Computed values

formula & space group & system & theory & median free path (heat carriers) [nm] & median speed (heat carriers) [km/s] & median lifetime (heat carriers) [ps] \\
\hline
Sr6YGa(BO3)6 & R-3 & at 300 K & r2SCAN meta-GGA & 23 & 3.0 & 6.1 \\
NiCr₂TiO₆ & R3, #146 & 600 K & r2SCAN+U & 32 & 4.3 & 6.2 \\
BaNiP2O7 & P-1 & at 600 K & r2SCAN+U & 7.3 & 2.5 & 2.7 \\
chalcopyrite copper indium sulfide & - & 300 K & r2SCAN meta-GGA & 230 & 2.4 & 79 \\
ZnMn(CO₃)₂ & R-3, #148 & 300 K & r2SCAN+U & 15 & 3.2 & 4.2 \\
Sr2Ta2O7 & C2/m & at 300 K & r2SCAN meta-GGA & 29 & 2.5 & 11 \\
Zr₃AlN & Cmcm, #63 & 300 K & r2SCAN meta-GGA & 71 & 3.4 & 20 \\
strontium magnesium pyrophosphate & P2₁/c, #14 & 300 K & r2SCAN meta-GGA & 17 & 3.0 & 6.0 \\